According to DFT-r2SCAN, W2Ni2Si3Ge (P4mm) has a DOS near EF (about ±0.2 eV) of 0.681 states/eV per atom.
At the DFT-r2SCAN level, Ti4GePN2 (P-6m2) shows a DOS near EF (about ±0.2 eV) of 0.423 states/eV per atom.
According to DFT-PBEsol, Al2Cr3NbC2 (P3m1) has a DOS near EF (about ±0.2 eV) of 0.718 states/eV per atom, a G_VRH of 134.7 GPa, an isotropic Young's modulus in the Voigt–Reuss–Hill (VRH) scheme of 327.6 GPa, a stiffness matrix element C11 of 362.8 GPa, a stiffness matrix element C12 of 90.29 GPa and a stiffness matrix element C13 of 119.8 GPa.
At the DFT-r2SCAN level, Ga2Mn2Y2C (C2/m) shows a DOS near EF (about ±0.2 eV) of 0.549 states/eV per atom, a spin polarization P close to the Fermi level of 17.03 % and a highest spin magnetic moment among all atomic sites of 3.164 μB.
According to HSEsol, strontium digermanide (R-3m) has a DOS near EF (about ±0.2 eV) of 0.120 states/eV per atom.
According to DFT-PBEsol, Ti4CN2 (I4/mmm) has a DOS near EF (about ±0.2 eV) of 0.588 states/eV per atom, a G_VRH of 137.1 GPa, an isotropic Young's modulus in the Voigt–Reuss–Hill (VRH) scheme of 345.4 GPa, a stiffness matrix element C12 of 158.0 GPa, a stiffness matrix element C13 of 121.3 GPa and a stiffness matrix element C33 of 436.5 GPa.
At the DFT-r2SCAN level, YRuSi (P4/nmm) (on the lattice of YFeSi) shows a DOS near EF (about ±0.2 eV) of 0.682 states/eV per atom.
At the DFT-PBEsol level, the (101) surface of Al5Ni2TaTi2 (P4/mbm) (t_film = 3.6 Å) shows a DOS near EF (about ±0.2 eV) of 0.831 states/eV per atom.